{"formula": "CuScSi", "sg": "P6₃/mmc", "case": "+0.8% equibiaxial strain in (0001)", "xc": "DFT (PBEsol)", "min. optical phonon freq. at Γ (imag. as negative) [cm^-1]": -170.8}
{"formula": "As₄Hf₂Ni₂Pd₂Ti", "sg": "Pm", "case": "free carriers (electrons)", "xc": "HSE06 with spin–orbit coupling", "highest power factor normalised by the relaxation time at 300 K [×10¹⁰ W/(m K² s)]": 3.5, "highest power factor normalised by the relaxation time at 600 K [×10¹⁰ W/(m K² s)]": 9.4, "highest power factor normalised by the relaxation time at 900 K [×10¹⁰ W/(m K² s)]": 11}
{"formula": "Ag₂O₇P₂Zn(001) surface", "sg": "P4₂/mnm", "case": "terminated by a half-occupied layer of Ag, with 7 O beneath, from the bulk band edges", "xc": "hybrid DFT (HSE06)", "valence band maximum below the vacuum level [eV]": 6.3}
{"formula": "Fm-3m Pt(111) on R-3m RbLaS2(0001)", "xc": "r2SCAN+rVV10", "remark": "this method failed a lab check: work of separation", "interfacial work of separation [J/m²]": 0.452}
{"formula": "ThTe2I2", "sg": "C2/m", "xc": "r2SCAN+rVV10", "me* at 34° from a [m_0]": 0.16, "electron effective mass in a direction tilted 34 degrees from the perpendicular to the ab plane [m_0]": 2.8, "effective mass of electrons along the crystallographic b axis [m_0]": 3.6}
{"formula": "CdKSb", "sg": "P4/nmm", "case": "V_Cd, in the growth environment that most promotes this defect", "xc": "r2SCAN+rVV10 with HSE06 band edges", "formation energy for EF in the middle of the band gap [eV]": 1.09}
{"formula": "GeSbSe", "sg": "Pnna", "xc": "r2SCAN+rVV10", "C44 [GPa]": 6.2, "C55 [GPa]": 7.2, "C66 [GPa]": 34.1}
{"formula": "O₃Pb₂", "sg": "P2₁/c", "xc": "derived from HSE06, and from the study of self-trapping (r2SCAN, with the carrier's self-interaction removed), with any spin-orbit correction", "calculated bandgap with any SOC correction, minus the depth of the electron polaron level [eV]": 1.28}
{"formula": "AlPd₂SbTi₂", "sg": "I4̄2d", "case": "Se_Sb", "xc": "hybrid DFT (HSE06)", "remark": "further charges may be stable", "donor level (0/+) above Ev [eV]": 0.85, "donor level (0/+) below Ec [eV]": 0.02}
{"formula": "BaIrO₈V₂", "sg": "P3̄", "xc": "DFT (r2SCAN)", "mean combined spin moment of each Ir atom and the polarization it induces [Bohr magnetons]": 1}
{"formula": "AlCaPt₂", "sg": "P6₃/mmc", "xc": "DFT (r2SCAN)", "reflectance trough wavelength [nm]": 520, "dip reflectivity R_dip [%]": 45}
{"formula": "δ1-LiO₄PZn", "case": "temp. 300 K", "xc": "DFT (r2SCAN)", "ω at 50% κph accumulation [cm^-1]": 48, "ω at 90% κph accumulation [cm^-1]": 91}
{"formula": "CdRbSb", "sg": "P6₃/mmc", "xc": "r2SCAN with spin–orbit coupling", "SOC-induced valence-band spin splitting [meV]": 0.00, "valence-band spin-splitting constant [eV Å]": 0.00, "spin splitting of the conduction band [meV]": 0.00, "CB spin-splitting coefficient α [eV Å]": 0.00}
{"formula": "O₁₅Pb₅Ti₄Zr", "sg": "Cmm2", "xc": "GW (G₀W₀@r2SCAN)", "quasiparticle renormalization factor Z at the VBM": 0.77, "calculated SOC-corrected band gap [eV]": 3.58}
{"formula": "Ba₇Bi₂O₂Sb", "sg": "I4/mmm", "xc": "r2SCAN+rVV10", "DOS at the Fermi level [per eV per atom]": 0.38}
{"formula": "Na₂PuSSe₂", "sg": "C2/m", "xc": "DFT (r2SCAN)", "formation energy from the elements [eV per atom]": -1.6}
{"formula": "Ta2GaC MAX phase", "sg": "P63/mmc", "case": "dilute Al solute", "xc": "DFT (r2SCAN)", "remark": "it replaces Ga; with a chemical potential of -0.21 eV for the replaced atom", "solution energy relative to the elemental solute [eV]": -0.21}
{"formula": "lithium niobite (LiNbO₂)", "xc": "DFT (r2SCAN)", "electron DOS effective mass [m_0]": 5.5, "effective density of states in the conduction band at 300 K [per cm³]": 3.3e+20, "energy difference between the first and second conduction bands [eV]": 0.00, "mh [m_0]": 0.72, "hole DOS effective mass [m_0]": 0.81, "hole effective density of states (Nv) at 300 K [per cm³]": 1.8e+19}
{"formula": "SrTeO3", "sg": "P21/c", "xc": "DFT (r2SCAN)", "C44 [GPa]": 29.2, "C55 [GPa]": 15.1, "C66 [GPa]": 26.2, "C15 [GPa]": -8.2, "C25 [GPa]": -4.7, "C35 [GPa]": 4.1}
{"formula": "Sc₂Te₄V", "sg": "Cm", "xc": "r2SCAN+rVV10", "centroid of the Sc-projected phonon DOS [cm^-1]": 193, "centroid of the V-projected phonon DOS [cm^-1]": 171, "centroid of the Te-projected phonon DOS [cm^-1]": 107}
{"formula": "K₃La₂Te₆Y", "sg": "C2/m", "xc": "DFT (PBEsol)", "average distance between La and its 6 nearest neighbours [Å]": 3.197, "average distance between Y and its 6 nearest neighbours [Å]": 3.089}
{"formula": "Co₃O₄", "sg": "C2/m", "xc": "r2SCAN+U+rVV10", "crystallographic density Dx [g cm⁻³]": 5.11, "experiment": "Co3O4 (cubic, Fd-3m): density 6.07 g/cm³ (298 K)"}
{"formula": "La3GaO", "sg": "Pm-3m", "xc": "hybrid DFT (HSE06)", "remark": "without LO-TO splitting", "highest-frequency Γ mode without LO–TO splitting [cm^-1]": 372}
{"formula": "CaN₂Zn₂", "sg": "P3̄m1", "xc": "r2SCAN with spin–orbit coupling", "undoped thermopower at 600 K with ∇T along a [μV/K]": -525, "undoped thermopower at 900 K with ∇T along a [μV/K]": -341, "undoped c-axis Seebeck coefficient at 600 K [μV/K]": -761, "undoped c-axis Seebeck coefficient at 900 K [μV/K]": -488}